First-principles data

DFT-r2SCAN run on Ni2H (space group Pbcn) finished: volume of the conventional unit cell = 92.28 Å³, number of atoms in the cell = 12
DFT-r2SCAN run on BaY3Si2 (space group Imm2) finished: unit cell volume (48 atoms) = 1615 Å³
MACE-MPA-0 (machine-learned potential) run on GdBiV2O8 (space group I-4m2) finished: unit cell volume = 350.4 Å³, number of atoms in the cell = 24, volume per atom = 14.60 Å³
DFT-r2SCAN run on HfWO5 (space group P-1) finished: unit cell volume = 181.4 Å³, number of atoms in the cell = 14
r2SCAN+rVV10 run on RbCd(NO2)3 (space group R3) finished: cell volume V (hexagonal axes) = 449.8 Å³, number of formula units Z = 3
DFT-r2SCAN run on MoWGa4Sb2O16 (space group Immm) (remark: doubtful: the cells may be in different spin or electronic states, so their differences needn't come from the stated change) finished: volume of the conventional unit cell (48 atoms) = 517.4 Å³
DFT-r2SCAN run on Ba2BiAlSe5 (space group Pnma) finished: unit-cell volume = 1113 Å³, number of atoms in the cell = 36, volume per atom = 30.91 Å³
DFT-PBEsol run on Zr2Pd2LiAg (space group Amm2) finished: volume of the conventional unit cell = 206.2 Å³, number of atoms in the cell = 12, volume per atom = 17.18 Å³
r2SCAN+rVV10 run on Pr5UN6 (space group C2/m) finished: conventional cell volume = 403.0 Å³, number of formula units Z = 2
DFT-r2SCAN run on Ag3PO4 (space group Pmn21) finished: cell volume V = 225.1 Å³, number of formula units Z = 2
r2SCAN+D4 run on GaAl7N8 (space group Pmm2) finished: conventional cell volume = 167.2 Å³, number of atoms in the cell = 16, volume per atom = 10.45 Å³
DFT-r2SCAN run on LiMgBi (space group P63mc) finished: conventional cell volume = 154.6 Å³, number of atoms in the cell = 6
r2SCANh run on BaV6O11 (space group P63/mmc) finished: volume of the conventional unit cell = 388.8 Å³, number of atoms in the cell = 36, volume per atom = 10.80 Å³
MACE-MPA-0 (machine-learned potential) run on Mn6BGe2 (space group P-62m) finished: unit cell volume = 105.5 Å³, number of formula units Z = 1, volume per atom = 11.72 Å³
DFT-r2SCAN run on Co4Rh4IrBe3 (space group P4/mmm) finished: unit-cell volume = 137.0 Å³, number of atoms in the cell = 12
r2SCAN+rVV10 run on LiAcMo6Se6S2 (space group P1) finished: unit cell volume = 323.0 Å³, number of atoms in the cell = 16
DFT-r2SCAN run on Y4As2S3 (space group P-6m2) finished: unit cell volume (Z = 1) = 230.4 Å³
DFT-PBEsol run on L12 MnPt3 (space group Pm-3m) finished: unit-cell volume = 58.28 Å³, number of atoms in the cell = 4, volume per atom = 14.57 Å³
r2SCAN+rVV10 run on AlGeSe (space group R-3m) finished: cell volume (hexagonal axes) = 435.8 Å³, number of formula units Z = 6, volume per atom = 24.21 Å³
MACE-MPA-0 (machine-learned potential) run on Pb3Hf2SnO9 (space group P3m1) finished: conventional cell volume = 218.1 Å³, number of atoms in the cell = 15
DFT-PBE run on Mg5S4Se (space group R3m) finished: unit-cell volume (hexagonal axes) = 713.5 Å³, number of atoms in the cell = 30
PET-OMat-S (machine-learned potential) run on Ga4AlBN2As4 (space group Cm) finished: cell volume = 428.0 Å³, number of formula units Z = 2
DFT-r2SCAN run on Mg2Pb (space group P-3m1) finished: volume of the conventional unit cell = 75.50 Å³, number of formula units Z = 1, volume per atom = 25.17 Å³
DFT-r2SCAN run on Ba4InTaO8 (space group Cmmm) finished: unit cell volume = 463.7 Å³, number of formula units Z = 2